Computed values

3R-Ta2CS2 by r2SCAN+rVV10 -> dNN(Ta–C) 2.23 angstrom, dNN(Ta–S) 2.48 angstrom
hafnium iridium nitride Hf3IrN (Cmcm) by r²SCAN -> density of states at the Fermi energy including spin-orbit interaction 0.36 per eV per atom, E_coh with spin-orbit coupling 7.16 eV per atom
Ba-Ag-Ga compound Ba2Ag5Ga4 (C2/m) by r²SCAN -> unscreened plasma energy of the conduction electrons 3.19 eV, minimum principal-axis bare plasma energy ħω_p,min 2.85 eV, lowest-energy plasmon 9.68 eV, plasmonic quality factor −ε1/ε2 at 633 nm 0.15, total solar absorptance of an opaque surface 41 %, fraction of daylight transmitted by a 10-nm-thick film 26 %
molybdenum iron iridium silicide MoFeIrSi (R3m) by GGA-PBEsol -> ρ 11.92 g/cm3, mean nearest-neighbor separation 2.549 angstrom, lattice parameter a 4.186 angstrom, unit-cell edge length c 10.25 angstrom, ⟨d⟩ from the Si site to its 8 NNs 2.563 angstrom
Co2NiInN (P4/mmm) by r2SCAN + spin-orbit coupling -> MCA constant 1.31 MJ/m³, MCA energy 0.23 meV per magnetic atom, magnetocrystalline anisotropy field μ₀H_A 7.2 T, magnetic hardness parameter √(K/(μ₀M_s²)) 2.80, theoretical limit of the magnetic energy product (BH)_max 42 kJ/m³, spin magnetization μ₀M 0.46 T
MgSe(100) on MgTe(11-20) by r2SCAN+rVV10 -> ideal work of separation (W_sep) 0.288 J/m², shortest interatomic distance across the interface 2.92 angstrom, interface dipole barrier -0.832 eV
La2N2Te (C2/c) by r2SCAN + spin-orbit coupling -> spin splitting of the valence band 0.00 meV, linear-in-k valence-band spin-splitting parameter 0.00 eV Å, SOC-induced conduction-band spin splitting 0.00 meV, spin-splitting parameter α of the conduction band 0.00 eV Å
rhombohedral perovskite LaGaO3 by r²SCAN -> m* of holes parallel to the (001) plane 2.2 m_0, effective hole mass along the crystallographic c axis 0.94 m_0
Mn2Fe3Al4 (P-3m1) by r²SCAN -> percentage of the positive CTE contribution offset by negative-Grüneisen modes at room temperature (r2SCAN) 5 %, direction-averaged CLTE at room temperature (full QHA with r2SCAN) 12.9 ×10⁻⁶ K⁻¹, abs(mean αL − 21 × 10⁻⁶/K) at room temperature (r²SCAN) 8.8 ×10⁻⁶ K⁻¹
calcium tin telluride Ca2SnTe3 (Immm) by HSE -> calculated band-gap energy 1.54 eV
TiTeHBr (R3m) by HSE06+D3(BJ) (remark: without LO-TO splitting) -> ω_max(Γ) 1049 cm⁻¹
ZnCN2 (I-42d) by r²SCAN -> Zn c-axis RMS displacement at 298 K 0.088 angstrom, root-mean-square displacement of zinc perpendicular to the c axis at 298 K 0.109 angstrom, C c-axis RMS displacement at 298 K 0.085 angstrom, root-mean-square displacement of carbon perpendicular to the c axis at 298 K 0.107 angstrom, N c-axis RMS displacement at 298 K 0.091 angstrom, root-mean-square displacement of nitrogen perpendicular to the c axis at 298 K 0.126 angstrom
CuPt-ordered GaAlAs2 (R3m), As_Ga by r2SCAN with HSE06 band edges -> E_ZPL (hole capture, initial charge 0) 0.94 eV, lattice relaxation energy for hole capture by the 0 charge state 0.14 eV, average phonon energy for hole capture in charge state 0 28 meV, lower bound on the HR factor for hole capture at charge 0 4.9, ΔEb (classical, nonradiative hole capture, q = 0) 1.19 eV, peak emission energy Eem for hole capture at charge 0 (if radiative) 0.80 eV
C13H19NO4 (P21) by r2SCAN+rVV10 -> ΔE_hull 179 meV atom⁻¹, E_coh 4.62 eV per atom, ρ 1.43 g/cm3
strontium oxide SrO2 (C2/c) by r²SCAN -> rms atomic displacement of strontium per Cartesian direction at 0 K 0.040 angstrom, rms atomic displacement of oxygen per Cartesian direction at 0 K 0.063 angstrom
Ba3V2O8(0001) on hexagonal MoS2(0001) by r2SCAN+rVV10 -> ideal work of separation (W_sep) 0.34 J/m², shortest interatomic distance across the interface 3.47 angstrom, interface dipole barrier -0.49 eV
calcium silver arsenide CaAg2As2 (P-3m1) by HSE -> DOS near EF (about ±0.2 eV) 0.425 states/eV per atom
strontium platinum zinc silicide SrPtZnSi2 (F222) by GGA-PBEsol -> DOS near EF (about ±0.4 eV) 0.350 states/eV per atom, frequency of the highest optical mode at Γ in the computed cell 369.2 cm⁻¹
Ba4Nb3O12 (P63mc) by r²SCAN -> linear strain along a (%) per 1% increase in volume 0.28, percentage change in lattice constant c for a volume change of 1% 0.43
Pd2Sc2O7 (Fd-3m), holes by r2SCAN + spin-orbit coupling -> (PF/τ)_max (300 K) 23 ×10¹⁰ W/(m K² s), (PF/τ)_max (600 K) 32 ×10¹⁰ W/(m K² s), (PF/τ)_max (900 K) 32 ×10¹⁰ W/(m K² s)
Fd-3m MgAl2O4(111) on Pnnm RuSb2(010) by r2SCAN+rVV10 -> ideal work of separation (W_sep) 1.39 J/m², shortest interatomic distance across the interface 2.21 angstrom, interface dipole barrier -3.47 eV
Y2IrPt3Ga4 (P-4m2) by r²SCAN -> principal EFG component Vzz at the Y site 2.57 ×10²¹ V/m², ηQ(Y) 0.40
Y3RhGa3Sn2, (10-10) film, about 12 Å thick (on the ordered crystal's own axes), with Pb for the outermost Sn by HSE12s -> calculated band-gap energy 0.00 eV
Ac2AgAu3 (Pmm2) by r²SCAN -> (ρλ)_max (worst transport axis) 20.5 ×10⁻¹⁶ Ω m²
aluminum niobium oxide AlNbO4 (P2/c), (011) slab, O-terminated, with Al beneath by r²SCAN -> mean in-plane tensile surface stress 0.3 N/m
rhombohedral perovskite LaAlO3, V_Al-H_i pair by HSE (remark: the host may rearrange around v_Al–H_i(0); a level of v_Al–H_i may be missing) -> complex binding energy (neutral pair from neutral constituents, energy cost of separating the pair) 6.28 eV
mercury zinc sulfide Hg3ZnS4 (P-43m) by HSE -> calculated smallest valence-to-conduction band separation at the same k-point 1.04 eV
yttrium cobalt antimonide Y2CoSb (P21/m) by r²SCAN (remark: metallic, and in good metals electrons carry most of the heat) -> ratio of bulk to shear moduli (K/G) 1.75, vl 4.56 km/s, speed of sound (transverse waves) 2.59 km/s, vm 2.88 km/s, characteristic Debye temperature Θ 296 K, minimum lattice thermal conductivity 0.65 W/m·K
thallium lanthanum selenide TlLa5Se8 (I-4) by r2SCAN+rVV10 -> ΔE_hull 0.0 meV atom⁻¹, E_coh 5.38 eV per atom, ρ 6.69 g/cm3, formation energy E_f calculated with spin–orbit coupling (SOC) -2.153 eV per atom [experiment: TlLa5Se8 (Th3P4 type, I-43d): density 6.64 g/cm³ (X-ray)]
SrCrP2O7 (P21/c) by r2SCAN+U -> number of electrons in occupied 3d states per Cr atom 4.4, Cr 3d-band center vs. VBM (occupied states) -1.42 eV, number of electrons in occupied 3p states per P atom 1.0, P 3p-band center vs. VBM (occupied states) -7.29 eV, number of electrons in occupied 2p states per O atom 4.9, O 2p-band center vs. VBM (occupied states) -5.09 eV
Ga2SiSe (I-42d) by r2SCAN+rVV10 -> directional harmonic mean hole mass ⟨1/mh*⟩⁻¹ 0.208 m_0
calcium rhodium carbide Ca3RhC4 (C2/m) by r²SCAN -> elastic modulus c44 46.0 GPa, elastic modulus c55 36.4 GPa, elastic modulus c66 9.9 GPa, elastic modulus c15 -46.7 GPa, elastic modulus c25 7.6 GPa, elastic modulus c35 15.9 GPa